{"formula": "Al3P2As", "sg": "C2/m", "case": "C2/m ordering", "xc": "HSE", "electronic DOS in a window of about ±0.4 eV centered on the Fermi energy [states/eV per atom]": 0.246}
{"formula": "Ir6Cu6Al11Ga", "sg": "P1", "case": "middle pair", "xc": "GGA-PBEsol", "electronic DOS in a window of about ±0.4 eV centered on the Fermi energy [states/eV per atom]": 0.096}